Task: estimate the OFR2 result for TmPd2Sn (Fm-3m).
Answer: conventional cell volume 298.0 Å³ and number of formula units Z 4

Q: What does DFT (r2SCAN) give for MgSe (#156)?
A: The conventional cell volume is 315.6 Å³ and the number of formula units Z is 6.